With r2SCAN meta-GGA, we obtain for BeCd4Te5 (Imm2, No. 44) an effective mass of electrons of 0.12 m₀.
With DFT-LDA, we obtain for O11Sc2Si4 (P-1, No. 2) (under an applied pressure of 1.5 GPa) an effective mass of electrons of 1.54 m₀.
Calculations on BeCaO2 (I-42d, No. 122) with TM (remark: doubtful) yield an effective mass of electrons of 2.56 m₀.
Calculations on MgP4Si2Zn (I-4, No. 82) with HSE06 hybrid DFT yield an effective mass of electrons of 0.33 m₀.
With r2SCAN meta-GGA, we obtain for KLa2O5Pt (P4/mbm, No. 127) an effective mass of electrons of 8.70 m₀.
With HSE06 hybrid DFT, we obtain for copper(I) perrhenate (I4_1cd, No. 110) an effective mass of electrons of 3.99 m₀.
With r2SCAN meta-GGA, we obtain for ZnH4C4O4 (C2/c) an effective mass of electrons of 4.40 m₀.
With TM, we obtain for I6LuSb (C2, No. 5) an effective mass of electrons of 1.08 m₀.
Calculations on Pb3CdSSe3 (Imm2) with SCAN yield an effective mass of electrons of 0.42 m₀.
Calculations on CsGaGeSe3 (Cmcm, No. 63) with r2SCAN+rVV10 yield an effective mass of electrons of 0.19 m₀.
Calculations on Fr2NaLiTe2 (P-4m2) with DFT (PBEsol) yield an effective mass of electrons of 0.18 m₀.
Calculations on F10K4Ni3 (I4/mmm, No. 139) with r2SCAN+U yield an effective mass of electrons of 4.20 m₀.
With r2SCAN meta-GGA, we obtain for CuGaSTe (Cc, No. 9) an effective mass of electrons of 0.14 m₀.
With r2SCAN+rVV10, we obtain for Cs2RbSe4U (P2/m, No. 10) an effective mass of electrons of 7.40 m₀.
Calculations on HfPtS6Sn (P312, No. 149) with BEEF-vdW yield an effective mass of electrons of 1.27 m₀.
Calculations on INb2Te6 (P2_1/c, No. 14) with r2SCAN+rVV10 yield an effective mass of electrons of 1.10 m₀.
With r2SCAN+U, we obtain for BaFeO6Pu (P-31c, No. 163) an effective mass of electrons of 19.00 m₀.
With r2SCAN meta-GGA, we obtain for Br7Ca2ISr2 (Cm, No. 8) (remark: doubtful) an effective mass of electrons of 0.64 m₀.
With r2SCAN meta-GGA, we obtain for O4PdPu (P2_1/c, No. 14) an effective mass of electrons of 3.40 m₀.
Calculations on Cs2PuCl4F2 (C2/m) with r2SCAN+rVV10 yield an effective mass of electrons of 47.00 m₀.
With r2SCAN+rVV10, we obtain for C12H11ClO4S (P-1, No. 2) an effective mass of electrons of 3.20 m₀.
With HSE06 hybrid DFT, we obtain for barium yttrium oxide (Fd-3m, No. 227) an effective mass of electrons of 0.46 m₀.
With r2SCAN meta-GGA, we obtain for Mo4O15Sm2 (P-1, No. 2) an effective mass of electrons of 22.00 m₀.
With r2SCAN+rVV10, we obtain for CoCsSe3Zr (P2_1/m, No. 11) an effective mass of electrons of 0.68 m₀.
Calculations on Ti2Si3C5 (I-4m2) with HSE06 hybrid DFT yield an effective mass of electrons of 0.44 m₀.
With r2SCAN meta-GGA, we obtain for Cs4K2PSb (P-6m2, No. 187) (+2% uniaxial strain parallel to [0001]) an effective mass of electrons of 0.20 m₀.
Calculations on C8H6N2S6 (P2_1/c, No. 14) (under an applied pressure of 0.5 GPa) with r2SCAN+D3(BJ)-ATM yield an effective mass of electrons of 0.71 m₀.
Calculations on delafossite CuO2Y (R-3m, No. 166) ((0001)-plane biaxial strain: +2%) with HSE06 hybrid DFT yield an effective mass of electrons of 0.68 m₀.
Calculations on C8H2I4O4 (C2/m, No. 12) with vdW-DF-cx (remark: doubtful) yield an effective mass of electrons of 0.97 m₀.
With r2SCAN+rVV10, we obtain for CaCl5CuRb2 (Cmc2_1, No. 36) an effective mass of electrons of 0.44 m₀.
Calculations on As2Cu3La3Mg3P4 (Cm, No. 8) with vdW-DF2 (remark: doubtful) yield an effective mass of electrons of 0.54 m₀.
With r2SCAN meta-GGA, we obtain for Al4As2BaO12 (I4/m, No. 87) an effective mass of electrons of 0.60 m₀.